compound; space group; case; functional; remark; result; observed
ReSrF₆; Fm-3m; -; r2SCAN shifted to the HSE06 gap; -; "direct absorption onset at α = 10 μm⁻¹ 8.47 eV; direct-transition absorption coefficient α(589 nm) 0.00 per μm; η_max of an ideal 0.5 μm thick solar cell (direct transitions only) 0.0 %"; -
(110)-oriented stannite CdCu₂SiTe₄ surface; I-42m; terminated by a half layer of Cu over Te, from the bulk band edges; HSE06 hybrid DFT; -; surface electron affinity 4.14 eV; -
WNb₃HfC₅; R3m; neutral hafnium antisite on the niobium site (HfNb) (site 1 of 3), 40 atoms/cell; r2SCAN meta-GGA; -; DOS near E_F (about ±0.4 eV) 0.305 states/eV per atom; -
TlCl; Cmcm; -; r2SCAN+rVV10 shifted to the HSE06 gap; -; "n(0) 2.22; high-frequency dielectric constant ε_∞ 4.91; n(589 nm) 2.33; optical birefringence (λ → ∞) 0.113; optical birefringence at 589 nm 0.144; constringence 14"; "TlCl (CsCl type, Pm-3m): electronic permittivity = 5.1 (infrared reflectivity oscillator fit); TlCl (cubic, Pm-3m): refractive index = 2.198 (at 750 nm)"
Rb2AgCuCl6; I4/mmm; -; r2SCAN+U+rVV10; -; "average Rb Bader charge 0.88 e; average Ag Bader charge 0.82 e; average Cu Bader charge 0.94 e; average Cl Bader charge -0.59 e"; -
Sn₂Pb₃S₂Se₃; R3m; biaxial ε_∥ = -1.5%, (11-20) plane; SevenNet-0 (machine-learned potential); -; V/N 27.6 Å³/atom; -
celestine (SrSO₄); Pnma; fluorine dopant on an oxygen site (FO), crystallographic site 4c, frac. coords. [0.2, 0.25, 0.54]; r2SCAN with HSE06 band edges; -; "unpaired-spin count for q = +1 0.00; unpaired-spin count for q = 0 1; unpaired-spin count for q = -1 0.00"; -
VTaCSe2; P3m1; -; r2SCAN+D3(BJ); -; V/N 16.0 Å³/atom; -
PtGeSe₃; C2/m; -; HSE06 hybrid DFT; -; "computed smallest direct band-gap energy E_g,dir 1.40 eV; computed SOC-corrected band gap 1.34 eV; computed minimum direct band gap with spin-orbit coupling 1.34 eV"; -
BaFe2Si2; I4/mmm; (100) surface, 8.1 Å film; r2SCAN meta-GGA; doubtful: the cells may be in different spin or electronic states, so their differences needn't come from the stated change; "mean NN distance 2.456 angstrom; minimum interatomic distance 2.238 angstrom"; -
Ru₂YP₂; I4/mmm; -; r2SCAN meta-GGA; -; "phonon cut-off frequency ν_max 415 cm-1; centroid of the phonon DOS 233 cm-1; T_D derived from the average phonon frequency 447 K; maximum phonon gap 39 cm-1; ZPVE 43.3 meV per atom; specific heat at constant volume at 298 K 0.314 J g⁻¹ K⁻¹"; -
Bi₃InBa₃; P6₃/m; -; r2SCAN+rVV10; -; "distance between the nearest indium and bismuth atoms 2.86 angstrom; distance between the nearest barium and bismuth atoms 3.46 angstrom"; -